Computed values

* Fm-3m NbC(100) on Pa-3 ZnSe2(100): r²SCAN+rVV10 shortest nearest-neighbor distance across the interface 2.79 Å, interface dipole potential -0.55 eV
* Zr(0001) [P6<sub>3</sub>/mmc]/LaBO<sub>3</sub>(011) [Pnma] junction, coincidence cell 2: r²SCAN+rVV10 shortest nearest-neighbor distance across the interface 2.19 Å, interface dipole potential 3.52 eV
* Pt(100) [Fm-3m]/Ca<sub>2</sub>ZnN<sub>2</sub>(001) [I4/mmm] junction: r²SCAN+rVV10 shortest nearest-neighbor distance across the interface 2.06 Å, interface dipole potential 3.93 eV
* Ga<sub>2</sub>AsP(001) [P-4m2] [zincblende (100)]/ZnGeP<sub>2</sub>(100) [I-42d] junction, coincidence cell 4: r²SCAN+rVV10 distance between the closest film and substrate atoms 2.29 Å
* TaNi<sub>3</sub>(010) [Pmmn]/HfO<sub>2</sub>(111) [Fm-3m] junction: r²SCAN+rVV10 shortest nearest-neighbor distance across the interface 2.03 Å, interface dipole potential 0.176 eV
* TaN(11-20) [P-62m]/BaGeO<sub>3</sub>(001) [P2<sub>1</sub>2<sub>1</sub>2<sub>1</sub>] junction: r²SCAN+rVV10 shortest nearest-neighbor distance across the interface 2.29 Å
* NbN(100) [Fm-3m]/YScO<sub>3</sub>(001) [Pnma] junction: r²SCAN+rVV10 shortest nearest-neighbor distance across the interface 2.05 Å, interface dipole potential 0.372 eV
* P6/mmm TiB2(10-11) on F-43m GaSb(110): r²SCAN+rVV10 shortest nearest-neighbor distance across the interface 2.08 Å, interface dipole potential 0.29 eV
* P63/mmc PdTe(10-10) on C2/m Ga2O3(100): r²SCAN+rVV10 shortest nearest-neighbor distance across the interface 3.14 Å, interface dipole potential -0.354 eV
* Co(100) [Fm-3m]/SnO<sub>2</sub>(100) [P4<sub>2</sub>/mnm] junction: r²SCAN+rVV10 shortest nearest-neighbor distance across the interface 1.94 Å, interface dipole potential -1.59 eV
* P63/mmc Zn(0001) on R-3m KSmS2(10-14): r²SCAN+rVV10 shortest nearest-neighbor distance across the interface 2.44 Å, interface dipole potential 1.11 eV
* YAg(110) [Pm-3m]/Gd<sub>2</sub>O<sub>3</sub>(110) [Ia-3] junction: r²SCAN+rVV10 shortest nearest-neighbor distance across the interface 2.15 Å, interface dipole potential 2.20 eV
* NbSb<sub>2</sub>(001) [C2/m]/Cu<sub>2</sub>GeS<sub>3</sub>(010) [Cc] junction: r²SCAN+rVV10 shortest nearest-neighbor distance across the interface 2.48 Å, interface dipole potential -1.10 eV
* Fm-3m Au(110) on Pmn21 AgCu2PS4(010): r²SCAN+rVV10 shortest nearest-neighbor distance across the interface 2.45 Å, interface dipole potential 0.0670 eV
* F-43m BP(100) on Ia-3 In2O3(100): r²SCAN+rVV10 shortest nearest-neighbor distance across the interface 1.28 Å
* ScRh<sub>3</sub>(110) [Pm-3m]/Sb<sub>2</sub>S<sub>3</sub>(100) [Pnma] junction: r²SCAN+rVV10 shortest nearest-neighbor distance across the interface 2.19 Å, interface dipole potential -0.38 eV
* SiC(100) [F-43m]/Cu<sub>2</sub>ZnGeTe<sub>4</sub>(001) [I-4] junction: r²SCAN+rVV10 shortest nearest-neighbor distance across the interface 2.05 Å, interface dipole potential 1.04 eV
* Cr<sub>2</sub>AlC(0001) [P6<sub>3</sub>/mmc]/ScAl<sub>3</sub>N<sub>4</sub>(010) [Cm] [wurtzite (11-20)] junction: r²SCAN+rVV10 shortest nearest-neighbor distance across the interface 1.88 Å, interface dipole potential 1.08 eV
* VIr<sub>3</sub>(100) [Pm-3m]/Li<sub>2</sub>PdO<sub>2</sub>(001) [Immm] junction: r²SCAN+rVV10 shortest nearest-neighbor distance across the interface 1.92 Å, interface dipole potential 2.31 eV
* I41md NbP(001) on Pm-3m YbPd(110): r²SCAN+rVV10 shortest nearest-neighbor distance across the interface 2.69 Å
* Fm-3m GdSb(100) on R-3m MgCN2(01-12), fit 2: r²SCAN+rVV10 shortest nearest-neighbor distance across the interface 2.61 Å, interface dipole potential 1.27 eV
* K(110) [Im-3m]/InP(110) [F-43m] junction: r²SCAN+rVV10 shortest nearest-neighbor distance across the interface 3.10 Å, interface dipole potential -1.63 eV
* LaH<sub>2</sub>(111) [Fm-3m]/BaSe(100) [Fm-3m] junction: r²SCAN+rVV10 shortest nearest-neighbor distance across the interface 2.63 Å, interface dipole potential 0.63 eV
* Fm-3m VN(100) on Im-3 IrP3(100): r²SCAN+rVV10 shortest nearest-neighbor distance across the interface 2.47 Å, interface dipole potential -1.65 eV